r2SCAN+U+rVV10 run on CoMg3Cl8 [R-3m] finished: cell volume V (hexagonal axes) = 785.2 Å³, number of atoms in the cell = 36
PBE run on ZnHgSe2 [P3m1] finished: cell volume V (4 atoms) = 110.2 Å³, volume per atom = 27.55 Å³
r²SCAN run on ZnNaSb [P63mc] finished: cell volume V (6 atoms) = 135.2 Å³
MACE-MPA-0 (machine-learned potential) run on NiAs-type ScTe [P63/mmc] finished: cell volume V (Z = 2) = 102.4 Å³
PBEsol run on CdZnTe2 [I-42d] finished: cell volume V = 490.3 Å³, number of atoms in the cell = 16, volume per atom = 30.64 Å³
r²SCAN run on CuRh6Cr5 [Immm] finished: cell volume V (24 atoms) = 322.1 Å³
r²SCAN run on HgS [C2/c] finished: cell volume V (Z = 8) = 407.7 Å³
HISS run on Ag3PS4 [I-42m] finished: cell volume V = 350.7 Å³, number of atoms in the cell = 16
r2SCAN+rVV10 run on Zn2Au2Cs [I4/mmm] finished: cell volume V (10 atoms) = 238.5 Å³
PET-MAD-S 1.6 (machine-learned potential) run on SnCaAg2Cl6 [R3] finished: cell volume V (hexagonal axes) = 800.7 Å³, number of atoms in the cell = 30
HSE06 run on β-NiO2H2 finished: cell volume V (5 atoms) = 39.90 Å³
r²SCAN run on Y3GeSe2 [Immm] finished: cell volume V (Z = 2) = 295.4 Å³
r²SCAN run on Zn2TiO4 [P4322] finished: cell volume V = 301.6 Å³, number of atoms in the cell = 28
OFR2 run on In2Zr [Fddd] finished: cell volume V = 541.5 Å³, number of atoms in the cell = 24
r2SCAN+D4 run on ZrTe2I2 [Cm] finished: cell volume V = 798.6 Å³, number of atoms in the cell = 20
PBE run on AlGa2Nb3N8 [Pm] finished: cell volume V = 198.0 Å³, number of formula units Z = 1